Computed values

When F-43m SiC(110) on Pnma GeSe(001) is calculated with r2SCAN+rVV10, the separation work is 1.25 J m⁻², the shortest interfacial contact distance is 2.03 angstrom and the interface dipole is 0.882 eV.